DFT results

At the r2SCAN+rVV10 level, a film of fcc Pt(111) on monoclinic NbSb2(10-1), fit 2 shows a work of separation of 2.48 J/m2, a shortest interfacial contact distance of 2.51 Å and a contact potential difference (CPD) of 1.01 eV. According to r2SCAN+rVV10, F-43m InSb(110) on Fm-3m SrSe(100) has a work of separation of 0.389 J/m2, a shortest interfacial contact distance of 2.86 Å and an interfacial dipole of 1.06 eV. According to r2SCAN+rVV10, Ca(001) on Ti-ended Ti2AlN(0001) (211 MAX structure) has a work of separation of 2.06 J/m2, a work of adhesion (lesser of the work of separation and twice the metal surface energy) of 1.10 J/m2, a contact angle θ of 0 ° and an interlayer distance at the interface of 2.81 Å. According to r2SCAN+rVV10, a film of antiperovskite Ti3AlC(100) on tetragonal BiOCl(001) (remark: this method failed a lab check: work of separation) has a work of separation of 0.694 J/m2. According to r2SCAN+rVV10, a film of hexagonal MoTe2(0001) on X1-La2SiO5(10-1) has a work of separation of 0.37 J/m2, a shortest interfacial contact distance of 3.03 Å and an interfacial dipole of -0.04 eV. At the r2SCAN+rVV10 level, P63/mmc InGaO3(0001) on P63/mmc BN(0001) shows a work of separation of 0.21 J/m2, a shortest interfacial contact distance of 2.84 Å and an interfacial dipole of -1.36 eV. According to r2SCAN+rVV10, Sn(100) on RhSi(001) (FeSi structure) has a work of separation of 1.68 J/m2, a work of adhesion (lesser of the work of separation and twice the metal surface energy) of 1.19 J/m2, a contact angle θ of 0 ° and an interlayer distance at the interface of 2.11 Å. According to r2SCAN+rVV10, Cu(111) on a B-terminated W2B(001) substrate has a work of separation of 3.51 J/m2, a work of adhesion (lesser of the work of separation and twice the metal surface energy) of 3.51 J/m2, a contact angle θ of 27 ° and an interlayer distance at the interface of 1.57 Å. At the r2SCAN+rVV10 level, a film of tetragonal Pb2ZrTiO6(110) [perovskite (100)] on hexagonal InGaO3(11-20) shows a work of separation of 2.28 J/m2, a shortest interfacial contact distance of 1.91 Å and an interfacial dipole of -0.0590 eV. According to r2SCAN+rVV10, a film of tetragonal InGaSb2(100) [zincblende (110)] on cubic AlP(110) has a work of separation of 0.74 J/m2, a shortest interfacial contact distance of 2.33 Å and an interfacial dipole of -0.52 eV. At the r2SCAN+rVV10 level, a film of cubic ZnSe(111)A on hexagonal SrIn2P2(0001) shows a work of separation of 1.09 J/m2, a shortest interfacial contact distance of 2.61 Å and an interfacial dipole of 0.47 eV. At the r2SCAN+rVV10 level, a film of rhombohedral SrZrN2(10-14) on chalcopyrite-type CuPN2(110) shows a work of separation of 1.89 J/m2 and a shortest interfacial contact distance of 1.58 Å.